crystal; functional; result
HfGeTe4(010) (Cmc2_1) with a Co2FeGa(110) (Fm-3m) overlayer; r2SCAN+rVV10; "shortest nearest-neighbour distance across the interface 2.49 angstrom; dipole-induced potential shift at the interface -0.03 eV"
Fd-3m Pd13Te3(110) on F-43m CdSe(110); r2SCAN+rVV10; "shortest nearest-neighbour distance across the interface 2.46 angstrom; dipole-induced potential shift at the interface 0.22 eV"
copper zinc germanium selenide (101) (I-42m) with a silica(100) (P4_12_12) overlayer; r2SCAN+rVV10; shortest nearest-neighbour distance across the interface 1.79 angstrom
barium zirconate (100) (Pm-3m) with a thorium monotelluride (100) (Pm-3m) overlayer; r2SCAN+rVV10; "shortest nearest-neighbour distance across the interface 2.19 angstrom; dipole-induced potential shift at the interface 1.55 eV"
yttrium nitride (100) (Fm-3m) with a nickel monoaluminide (110) (Pm-3m) overlayer; r2SCAN+rVV10; "shortest nearest-neighbour distance across the interface 2.00 angstrom; dipole-induced potential shift at the interface 2.16 eV"
MgAs4(101) (P4_12_12) with a tin(100) (I4_1/amd) overlayer; r2SCAN+rVV10; "shortest nearest-neighbour distance across the interface 2.70 angstrom; dipole-induced potential shift at the interface -0.20 eV"
Bi2Te2S(0001) (R-3m) with a niobium(110) (Im-3m) overlayer; r2SCAN+rVV10; "shortest nearest-neighbour distance across the interface 2.71 angstrom; dipole-induced potential shift at the interface 0.171 eV"
Mg3NF3(100) (Pm-3m) with a tantalum hemicarbide (01-11) (P-3m1) overlayer; r2SCAN+rVV10; "shortest nearest-neighbour distance across the interface 2.06 angstrom; dipole-induced potential shift at the interface 1.67 eV"
AlInAs2(001) (P-4m2) [zincblende (100)] with a cadmium selenide (100) (F-43m) overlayer, coincidence cell 4; r2SCAN+rVV10; smallest atom-to-atom distance between the two slabs 2.50 angstrom
Fm-3m Pd(110) on I-42d AgInTe2(110); r2SCAN+rVV10; "shortest nearest-neighbour distance across the interface 2.52 angstrom; dipole-induced potential shift at the interface 0.23 eV"
cuprous oxide (111) (Pn-3m) with a PrMg2(111) (Fd-3m) overlayer; r2SCAN+rVV10; "shortest nearest-neighbour distance across the interface 2.26 angstrom; dipole-induced potential shift at the interface -0.86 eV"
zirconium molybdate (001) (C2/c) with a scandium trialuminide (110) (Pm-3m) overlayer; r2SCAN+rVV10; "shortest nearest-neighbour distance across the interface 1.78 angstrom; dipole-induced potential shift at the interface -1.66 eV"
bismuth diselenide (10-1) (C2/m) with a Fe3Al2Si4(001) (Cmcm) overlayer; r2SCAN+rVV10; "shortest nearest-neighbour distance across the interface 2.33 angstrom; dipole-induced potential shift at the interface -1.71 eV"
Sr4As2O(001) (I4/mmm) with a copper(100) (Fm-3m) overlayer; r2SCAN+rVV10; "shortest nearest-neighbour distance across the interface 2.50 angstrom; dipole-induced potential shift at the interface 2.20 eV"
sodium bromide (100) (Fm-3m) with a Sr2In2O5(100) (Ima2) overlayer; r2SCAN+rVV10; shortest nearest-neighbour distance across the interface 2.21 angstrom
gallium nitride (0001)A (P6_3mc) with a cobalt disilicide (111) (Fm-3m) overlayer; r2SCAN+rVV10; "shortest nearest-neighbour distance across the interface 1.83 angstrom; dipole-induced potential shift at the interface 1.85 eV"
Ba2Nb5O9(001) (P4/mmm) with a Ta5B6(010) (Cmmm) overlayer, coincidence cell 2; r2SCAN+rVV10; shortest nearest-neighbour distance across the interface 2.18 angstrom
RuGa2(111) (Fddd) with a titanium disilicide (111) (Fddd) overlayer; r2SCAN+rVV10; "shortest nearest-neighbour distance across the interface 2.43 angstrom; dipole-induced potential shift at the interface 0.31 eV"
I-42d MgGeP2(001) on I-42d ZnGeAs2(100); r2SCAN+rVV10; smallest atom-to-atom distance between the two slabs 2.31 angstrom
P4/mmm TiAlN2(001) [rock salt (100)] on Fdd2 Au2O3(010); r2SCAN+rVV10; "shortest nearest-neighbour distance across the interface 1.67 angstrom; dipole-induced potential shift at the interface -4.74 eV"
nickel titanate (0001) (R-3) with a sodium(111) (Im-3m) overlayer; r2SCAN+rVV10; shortest nearest-neighbour distance across the interface 2.22 angstrom
sodium chloride (100) (Fm-3m) with a sodium(100) (Im-3m) overlayer; r2SCAN+rVV10; "shortest nearest-neighbour distance across the interface 2.87 angstrom; dipole-induced potential shift at the interface 0.523 eV"
Bi2GeTe4(0001) (R-3m) with a Ti3AlC(111) (Pm-3m) overlayer; r2SCAN+rVV10; shortest nearest-neighbour distance across the interface 2.70 angstrom
silver gallium telluride (110) (I-42d) with a chromium antimonide (0001) (P6_3/mmc) overlayer; r2SCAN+rVV10; "shortest nearest-neighbour distance across the interface 2.52 angstrom; dipole-induced potential shift at the interface -1.40 eV"
tin niobate (100) (C2/c) with a tantalum disulfide (0001) (P6_3/mmc) overlayer; r2SCAN+rVV10; "shortest nearest-neighbour distance across the interface 3.17 angstrom; dipole-induced potential shift at the interface 0.64 eV"
calcium fluoride (111) (Fm-3m) with a PdCoO2(0001) (R-3m) overlayer; r2SCAN+rVV10; "shortest nearest-neighbour distance across the interface 2.17 angstrom; dipole-induced potential shift at the interface 1.02 eV"
P6/mmm ZrB2(10-11) on P213 ZrOS(110); r2SCAN+rVV10; "shortest nearest-neighbour distance across the interface 1.92 angstrom; dipole-induced potential shift at the interface -0.37 eV"
MgPSe3(0001) (R-3) with a tantalum(100) (Im-3m) overlayer; r2SCAN+rVV10; "shortest nearest-neighbour distance across the interface 2.38 angstrom; dipole-induced potential shift at the interface -1.26 eV"
Fm-3m ThGe(100) on F-43m HfPdSn(110); r2SCAN+rVV10; "shortest nearest-neighbour distance across the interface 2.68 angstrom; dipole-induced potential shift at the interface -0.47 eV"
silicon(111) (Fd-3m) with a niobium ditelluride (20-1) (C2/m) overlayer; r2SCAN+rVV10; shortest nearest-neighbour distance across the interface 2.58 angstrom
bismuth indate (110) (Pna2_1) with a FeAl3Si2(001) (Pbcn) overlayer; r2SCAN+rVV10; "shortest nearest-neighbour distance across the interface 1.76 angstrom; dipole-induced potential shift at the interface 1.41 eV"
boron nitride (110) (F-43m) with an aluminum(100) (Fm-3m) overlayer; r2SCAN+rVV10; "shortest nearest-neighbour distance across the interface 1.92 angstrom; dipole-induced potential shift at the interface -1.03 eV"